Crystal, Space group, Case, Method, Remark, Result
TmRuGa3, Pm-3m, -, r2SCAN, -, "dimensionless electron–phonon coupling (EPC) strength λ 0.37; Σλ_ν/λ for the three lowest phonon branches (ν = 1–3) 18 %; superconducting critical temperature T_c in the absence of 4f moments 0.11 K; superconducting critical temperature T_c in anisotropic theory with 4f magnetism ignored 0.13 K; superconducting transition temperature from the McMillan equation without 4f moments 0.13 K; T_c (Allen-Dynes, no 4f moments) 0.13 K"
SmCOB (Ca4SmO(BO3)3), Cm, -, r2SCAN, -, elastic constant C44 27.2 GPa; elastic constant C55 44.4 GPa; elastic constant C66 46.1 GPa; elastic constant C15 2.0 GPa; elastic constant C25 0.0 GPa; elastic constant C35 4.9 GPa
Rb3NaTiO4, P21/c, -, r2SCAN + spin-orbit coupling, -, spin-orbit-induced spin splitting in the valence band 0.00 meV; α (VB spin splitting) 0.00 eV Å; conduction band spin-splitting energy 0.00 meV; conduction band spin splitting parameter α_c 0.00 eV Å
rock-salt terbium bismuthide, -, -, HSE06, -, Seebeck coefficient at zero doping and T = 300 K -5 uV/K; Seebeck coefficient at zero doping and T = 600 K -9 uV/K; Seebeck coefficient at zero doping and T = 900 K -13 uV/K
Mo3S4, R-3, -, r2SCAN, -, unscreened plasma energy of the conduction electrons 1.67 eV; lowest plasmon energy ħω_pl 22.35 eV; α_s (opaque sample) 59 %; light transmittance τ_v of a 10 nm layer 32 %; hyperbolic spectral bandwidth Δ(ħω) 0.00 eV; average interband ε₂ between 800 and 2500 nm 13
Ba4Lu4HfO12, P-3, -, HSE06, -, calculated band gap 5.45 eV
alpha-quartz germanium dioxide, -, defect pair of phosphorus replacing germanium and an oxygen vacancy defect (P_Ge–v_O), r2SCAN, -, "pairing energy ((P_Ge–v_O)• formed from P_Ge• + v_O×, energy released on pairing) -1.02 eV"
amorphous B0.57C0.25N0.18 (ρ = 1.877 g/cm³), -, -, r2SCAN+rVV10, a learned potential made the glass; this method failed its lab check; its conductivities tend to be low, harmonic Allen-Feldman heat conductivity at 300 K 1.32 W/m·K; α(300 K) 0.720 mm²/s